r2SCAN gives Nb6MoPt in Pm-3 a plasma energy of 4.22 eV, a Fermi-surface rms average of vF of 3.47 ×10⁵ m/s and an interconnect figure of merit ρλ of 10.2 ×10⁻¹⁶ Ω m².